Calculated properties

Task: estimate the HSE06 + spin-orbit coupling result for n-type carriers in F6KP [R-3].
Answer: peak τ-scaled power factor σS²/τ at 300 K 3.2 ×10¹⁰ W/(m K² s), peak τ-scaled power factor σS²/τ at 600 K 9.0 ×10¹⁰ W/(m K² s) and peak τ-scaled power factor σS²/τ at 900 K 16 ×10¹⁰ W/(m K² s)

Q: What does r²SCAN + spin-orbit coupling give for positive charge carriers (holes) in AsCuIn2S2 [I-4m2] (remark: The undoped crystal's own electrons and holes change the coefficient by 10 μV/K or more up to 10¹⁹ per cm³ at 300 K, up to 10²⁰ at 600 K and up to 10²⁰ at 900 K, and the second set's often at heavier doping and lower temperature too. Those values, of which some even have their sign reversed, hang on the overlap, and on giving electrons and holes the same relaxation time. r2SCAN can close a real gap)?
A: The peak τ-scaled power factor σS²/τ at 900 K is 46 ×10¹⁰ W/(m K² s).

Task: estimate the r²SCAN + spin-orbit coupling result for electrons in Rb2SnAs2 [Ibam].
Answer: peak τ-scaled power factor σS²/τ at 300 K 24 ×10¹⁰ W/(m K² s), peak τ-scaled power factor σS²/τ at 600 K 43 ×10¹⁰ W/(m K² s) and peak τ-scaled power factor σS²/τ at 900 K 56 ×10¹⁰ W/(m K² s)

Q: What does r²SCAN + spin-orbit coupling give for positive charge carriers (holes) in Ba10O24P6S [P-3] (remark: The holes are so heavy that they may hop rather than move in bands, which the calculation assumes)?
A: The peak τ-scaled power factor σS²/τ at 300 K is 2.2 ×10¹⁰ W/(m K² s), the peak τ-scaled power factor σS²/τ at 600 K is 1.4 ×10¹⁰ W/(m K² s) and the peak τ-scaled power factor σS²/τ at 900 K is 0.95 ×10¹⁰ W/(m K² s).

Q: What does r²SCAN + spin-orbit coupling give for n-type carriers in cubic antiperovskite Ca3OSi (remark: The undoped crystal's own electrons and holes change the coefficient by 10 μV/K or more up to 10¹⁸ per cm³ at 300 K, up to 10¹⁹ at 600 K and up to 10¹⁹ at 900 K, and the second set's often at heavier doping and lower temperature too. Those values, of which some even have their sign reversed, hang on the gap, and on giving electrons and holes the same relaxation time. r2SCAN usually makes a gap too narrow. HSE06 gives these bands a gap of 0.46 eV)?
A: The peak τ-scaled power factor σS²/τ at 300 K is 4.5 ×10¹⁰ W/(m K² s), the peak τ-scaled power factor σS²/τ at 600 K is 12 ×10¹⁰ W/(m K² s) and the peak τ-scaled power factor σS²/τ at 900 K is 20 ×10¹⁰ W/(m K² s).

Q: What does HSE06 + spin-orbit coupling give for n-type carriers in ordered Mg0.25Cd0.75S [P-43m]?
A: The peak τ-scaled power factor σS²/τ at 300 K is 1.8 ×10¹⁰ W/(m K² s), the peak τ-scaled power factor σS²/τ at 600 K is 5.1 ×10¹⁰ W/(m K² s) and the peak τ-scaled power factor σS²/τ at 900 K is 9.1 ×10¹⁰ W/(m K² s).

Task: estimate the HSE06 + spin-orbit coupling result for n-type carriers in AsCa2 [I4/mmm].
Answer: peak τ-scaled power factor σS²/τ at 300 K 7.4 ×10¹⁰ W/(m K² s), peak τ-scaled power factor σS²/τ at 600 K 15 ×10¹⁰ W/(m K² s) and peak τ-scaled power factor σS²/τ at 900 K 24 ×10¹⁰ W/(m K² s)

Task: estimate the r²SCAN + spin-orbit coupling result for positive charge carriers (holes) in Br6In2Th [C2/c].
Answer: peak τ-scaled power factor σS²/τ at 300 K 11 ×10¹⁰ W/(m K² s)

Task: estimate the HSE06 + spin-orbit coupling result for n-type carriers in Hf3O10Sr4 [I4/mmm].
Answer: peak τ-scaled power factor σS²/τ at 300 K 4.5 ×10¹⁰ W/(m K² s), peak τ-scaled power factor σS²/τ at 600 K 15 ×10¹⁰ W/(m K² s) and peak τ-scaled power factor σS²/τ at 900 K 32 ×10¹⁰ W/(m K² s)

Task: estimate the r²SCAN + spin-orbit coupling result for electrons in SnI2 [C2/m].
Answer: max. power factor/τ (Seebeck magnitude ≥ 100 μV/K, T = 300 K) 4.4 ×10¹⁰ W/(m K² s)

Task: estimate the HSE06 + spin-orbit coupling result for holes in Sb2Se3 [C2/m].
Answer: max. power factor/τ (Seebeck magnitude ≥ 100 μV/K, T = 300 K) 12 ×10¹⁰ W/(m K² s)

Q: What does r²SCAN + spin-orbit coupling give for n-type carriers in BiF5Ge [P1]?
A: The peak τ-scaled power factor σS²/τ at 300 K is 7.7 ×10¹⁰ W/(m K² s), the peak τ-scaled power factor σS²/τ at 600 K is 11 ×10¹⁰ W/(m K² s) and the peak τ-scaled power factor σS²/τ at 900 K is 13 ×10¹⁰ W/(m K² s).